Calculated properties

- cubic SrTiO3 (Pm-3m): PBEsol volume of the unit cell (Z = 1) 58.94 Å³